DFT results

Compound, Symmetry, Theory, Volume [Å³/atom]
B2GaN2P, I-4m2, DFT (PBEsol), 9.5